{"compound": "Ba2CdAs2", "space_group": "Cmc21", "method": "r²SCAN", "volume of the conventional unit cell [Å³]": 657.6, "number of formula units Z": 4}
{"compound": "Pt7Co", "space_group": "Fm-3m", "method": "r²SCAN", "volume of the conventional unit cell [Å³]": 479.8, "number of formula units Z": 4}
{"compound": "cerium monosulfide (CeS)", "space_group": "Fm-3m", "method": "SevenNet-l3i5 (machine-learned potential)", "volume of the conventional unit cell [Å³]": 183.5, "number of atoms in the cell": 8, "volume per atom [Å³]": 22.94}
{"compound": "In2AlGaP3As", "space_group": "Cm", "method": "GFN1-xTB (tight binding)", "volume of the conventional unit cell [Å³]": 382.2, "number of formula units Z": 2, "volume per atom [Å³]": 23.89}
{"compound": "ordered Sn0.5Ge0.25Si0.25O2", "space_group": "I-4", "method": "r²SCAN", "volume of the conventional unit cell [Å³]": 241.9, "number of atoms in the cell": 24, "volume per atom [Å³]": 10.08}
{"compound": "Cd4HgTe5", "space_group": "I-4", "method": "PET-OMAD-S (machine-learned potential)", "volume of the conventional unit cell [Å³]": 686.7, "number of formula units Z": 2, "volume per atom [Å³]": 34.33}
{"compound": "Li5MoO5", "space_group": "C2/m", "method": "r²SCAN+U", "volume of the conventional unit cell [Å³]": 208.6, "number of atoms in the cell": 22}
{"compound": "manganous sulfide (MnS)", "space_group": "Cmc21", "method": "SevenNet-0 (machine-learned potential)", "remark": "doubtful", "volume of the conventional unit cell (Z = 4) [Å³]": 180.6}
{"compound": "Fe2Rh4Pt3", "space_group": "C2/m", "method": "GGA-PBEsol", "remark": "not the ground state", "volume of the conventional unit cell [Å³]": 246.0, "number of formula units Z": 2}
{"compound": "In2AlAs3", "space_group": "I-4m2", "method": "GGA-PBEsol", "volume of the conventional unit cell (12 atoms) [Å³]": 315.4}
{"compound": "Ti3O", "space_group": "P-31c", "method": "r²SCAN", "volume of the conventional unit cell (Z = 4) [Å³]": 216.0}
{"compound": "Lu4CSeS", "space_group": "Imma", "method": "r²SCAN", "volume of the conventional unit cell [Å³]": 610.3, "number of atoms in the cell": 28, "volume per atom [Å³]": 21.80}
{"compound": "silicon(IV) selenide (SiSe2)", "space_group": "P-3m1", "method": "LDA", "volume of the conventional unit cell [Å³]": 61.64, "number of formula units Z": 1}
{"compound": "CrCl2I", "space_group": "Cmcm", "method": "r²SCAN+rVV10", "remark": "not the ground state", "volume of the conventional unit cell [Å³]": 453.7, "number of atoms in the cell": 16}
{"compound": "InBiSb2S3Te3", "space_group": "Pm", "method": "PET-MAD-S 1.6+D3(BJ) (machine-learned potential)", "volume of the conventional unit cell (Z = 1) [Å³]": 286.2, "volume per atom [Å³]": 28.62}
{"compound": "copper zinc tin sulphide (Cu2ZnSnS4)", "space_group": "I-42m", "method": "GGA-PBEsol", "volume of the conventional unit cell [Å³]": 310.5, "number of formula units Z": 2}